Simulation summary

According to DFT-r2SCAN, La$_{2}$MnTiO$_{6}$ in Fm-3m, cubic (remark: other calculations of this phase find no net moment) has a total magnetic moment per formula unit of 4.95 μB.
According to r²SCAN+rVV10, GaBi in P-3m1 has a net magnetic moment of 0.00 μB/formula unit.
At the r²SCAN+rVV10 level, Tl$_{3}$VO$_{4}$ in Imm2, orthorhombic shows a total magnetic moment of 0.00 μB per formula unit.
At the DFT-HSE06 level, Li$_{2}$Ba$_{2}$HfSe$_{5}$ in C2/m, monoclinic shows a total spin moment of 0.00 μB per formula unit.
At the r²SCAN+rVV10 level, Cd14GeSe16 in Cm shows a magnetic moment of 0.00 μB/formula unit.
At the DFT-r2SCAN level, Ca$_{13}$Al$_{14}$ in C2/m, monoclinic shows a magnetic moment of 0.00 μB/formula unit.
According to r²SCAN+U, ZnSc$_{2}$VO$_{6}$ in P1, triclinic has a net moment per formula unit of 1.0 μB.
According to DFT-r2SCAN, C40 TiSi$_{2}$ in P6$_{2}$22, hexagonal has a magnetic moment of 0.00 μB/formula unit.
According to r²SCAN+rVV10, Fe2Rh3Pt2 in C2/m (remark: not the ground state) has a magnetic moment of 9.06 μB per formula unit.
According to r²SCAN+U, NiGaO$_{3}$ in R3, rhombohedral has a net magnetic moment of 1.0 μB/formula unit.
According to DFT-r2SCAN, MnFeCo$_{2}$ in Fm-3m, cubic has a net magnetic moment of 9.11 μB per formula unit.
According to r²SCAN-L, ZrFeNi2Pd2 in Imm2 (remark: another spin order may be lower) has a magnetic moment of 3.49 μB/formula unit.
According to DFT-HSE06, ZrSi53 in F-43m has a magnetic moment of 0.00 μB/formula unit.
At the DFT-HSE06 level, La2YCl9 in P63 shows a total magnetic moment per formula unit of 0.00 μB.
At the DFT-r2SCAN level, K5VO4 in Pmmn (remark: another spin order may be lower) shows a net moment per formula unit of 1.93 μB.
At the PBEsol+SOC level, Ce$_{2}$CoRuSi$_{2}$ in P-4m2, tetragonal (remark: another spin order may be lower) shows a total spin moment of 1.42 μB/formula unit.
According to r²SCANh, Ra$_{2}$ZrTiO$_{6}$ in R3m, rhombohedral has a magnetic moment of 0.00 μB/formula unit.
According to optB86b-vdW, Fe2AlGe in P4/mmm has a total magnetic moment per formula unit of 0.13 μB.
According to DFT-PBE, TiNbO$_{4}$ in I-4m2, tetragonal has a magnetic moment per formula unit of 0.68 μB.
According to DFT-r2SCAN, TlCdI$_{3}$ in Pnma, orthorhombic has a total spin moment of 0.00 μB per formula unit.
According to DFT-r2SCAN, Mn$_{5}$Ge$_{2}$SiB in Cmcm, orthorhombic has a total spin moment per formula unit of 12.95 μB.
At the DFT-PBE level, TiCrS$_{3}$ in R3c, rhombohedral (remark: another spin order may be lower) shows a net moment of 2.00 μB/formula unit.
At the r²SCAN+D4 level, (AsCl$_{3}$)(BrCl) in P1, triclinic shows a net magnetic moment of 0.00 μB per formula unit.
According to DFT-PBEsol, TaFe$_{2}$Cu$_{3}$ in P6/mmm, hexagonal has a total magnetic moment per formula unit of 0.00 μB.
At the r²SCAN+rVV10 level, trigonal LiTl₂IrCl₆ in P-3m1, #164 shows a total magnetic moment of 0.00 μB per formula unit.
At the DFT-r2SCAN level, LiRa$_{3}$Zr$_{5}$Ta$_{3}$O$_{21}$ in Cmc2$_{1}$, orthorhombic shows a net moment of 0.00 μB/formula unit.
According to r²SCAN+U, BaLuCo4O7 in Pna21 has a total magnetic moment of 1.00 μB per formula unit.
At the r²SCAN+rVV10 level, RbTlO2 in P63/mmc shows a total magnetic moment per formula unit of 0.00 μB.
According to DFT-r2SCAN, GdOsB$_{2}$ in Pnma, orthorhombic has a total magnetic moment of 6.89 μB per formula unit.
According to r²SCAN+U, Li$_{2}$Mn(SO$_{4}$)F$_{2}$ in P-1, triclinic has a magnetic moment per formula unit of 0.00 μB.
At the DFT-r2SCAN level, Cu3ZrO5 in P63/mmc (remark: the magnetic order is undecided) shows a total magnetic moment of 0.21 μB/formula unit.
According to DFT-r2SCAN, CrO in P42/mmc (remark: not the ground state) has a total spin moment per formula unit of 3.41 μB.